The (100) surface of AuCu8 (I4/mmm) (11.6 Å film) was studied in HSE, where its electron work function equals 4.21 eV.
Within r²SCAN, Y3Pd4In2 (C2/m) is found to have a 400–700 nm absorption cross section per volume of a sphere in water in the small-particle limit of 26 μm²/μm³ and a 700–1350 nm absorption cross section per volume of a sphere in water in the small-particle limit of 6.0 μm²/μm³.
Within r²SCAN, AgMoSc2 (P4/mmm) is found to have a calculated Eg of 0.00 eV.
Within r²SCAN, Ga3HfSc5 (P63/mcm) is found to have a partial DOS of Sc 3d states at EF per eV and Sc atom of 0.99, a partial DOS of Hf 5d states at EF per eV and Hf atom of 1.11, a partial DOS of Ga 4s states at EF per eV and Ga atom of 0.010 and a partial DOS of Ga 4p states at EF per eV and Ga atom of 0.18.
As3In4N (Amm2) was studied in PBEsol+D3(BJ), where its density of states within about 0.2 eV of the Fermi energy equals 0.168 states/eV per atom.
C20H12FeN8Pt (P-1) was studied in r²SCAN+rVV10, where its C–H nearest-neighbor distance equals 1.08 Å, its C–N nearest-neighbor distance equals 1.16 Å, its shortest C–C distance equals 1.37 Å, its Fe–N nearest-neighbor distance equals 1.89 Å and its Pt–C nearest-neighbor distance equals 1.97 Å.
Within r²SCAN, GeS5Sc6 (C2/m) is found to have a 3d-projected electron count per Sc site in the occupied bands of 1.9, a centre of gravity of the occupied Sc 3d states with respect to the Fermi energy of -3.50 eV, a 4s-projected electron count per Ge site in the occupied bands of 1.4, a centre of gravity of the occupied Ge 4s states with respect to the Fermi energy of -9.16 eV, a 4p-projected electron count per Ge site in the occupied bands of 3.4 and a centre of gravity of the occupied Ge 4p states with respect to the Fermi energy of -2.45 eV.
Within r²SCAN, a Mg-on-Si substitution paired with a Mg-on-Si substitution in quartz (O2Si) (P3221) (remark: Mg_Si–Mg_Si can rearrange into a lower defect) is found to have a (0/-1) acceptor level above the valence band of 2.06 eV and a (-1/-2) double acceptor level above the valence band of 3.31 eV.
Within r²SCAN+D3(BJ), a neutral vanadium-on-Nb antisite defect in Nb2Pd9V (P4/mmm) (24-atom cell, from the pure elements) (remark: doubtful: it includes the strain energy of another functional's geometry) is found to have a formation enthalpy of 0.28 eV.
MoO5V (Cm) (at 600 K) was studied in r²SCAN+U, where its median mean free path of heat-carrying phonons equals 12 nm, its median phonon group velocity (heat-carrying modes) equals 3.3 km s⁻¹ and its median relaxation time of heat-carrying phonons equals 3.0 ps.
Within r²SCAN with HSE06 band edges, a Ni-on-Al substitution in ordered AlAs0.5P0.5 (P-4m2) (in the growth that favours it most) is found to have a formation energy ΔEf with the Fermi level at the center of the bandgap of 1.86 eV.
Ga2NiS4 (P-3m1) was studied in r²SCAN+rVV10 and PBEsol+U, where its band center of the strongest IR absorption equals 292 cm⁻¹, its integrated IR intensity (strongest peak) equals 709 km/mol, its summed IR intensity ΣI_IR equals 1583 km/mol and its highest polar longitudinal optical phonon frequency equals 431 cm⁻¹.
CaCO3 (Pnma) was studied in r²SCAN, where its 2p-projected electron count per C site in the occupied bands equals 1.4, its C 2p-band center vs. VBM (occupied states) equals -5.94 eV, its 2p-projected electron count per O site in the occupied bands equals 4.9 and its O 2p-band center vs. VBM (occupied states) equals -3.08 eV.
Pt8Ta (I4/mmm) (+1.6% uniaxial strain along [100]) was studied in r²SCAN, where its frequency of the lowest Γ-point optical mode (negative values denote imaginary frequencies) equals 79.01 cm⁻¹.
C6H4F8N2O6 (P-1) (-0.8% biaxial strain in the (100) plane) was studied in evGW@r²SCAN, where its calculated minimum direct band gap equals 10.41 eV.
Within r²SCAN, a (10-10)-oriented surface of CoCuSn6 (R-3) (7.0 Å film) is found to have a specific surface energy of 0.27 J/m².